Crystal, Space group, Theory, Magnetization M [Bohr magnetons per atom]
C₁₀H₂₆Co₃N₄O₂₀P₄, "P1̄, #2", r2SCAN+U+rVV10, 0.04
TiFe₄Al₃, "P4/mmm, #123", r2SCAN, 0.00
LaCoAgSi₂, "F222, #22", r2SCAN, 0.33
BaMgNiF₆, "P3̄1c, #163", r2SCAN+U, 0.22
Rb₃Tl₂US₆, "C2/m, #12", r2SCAN+rVV10, 0.08
Ti3SnH2, Ama2, r2SCAN, 0.22
LaCu2PuO2Te2, P4mm, r2SCAN, 0.00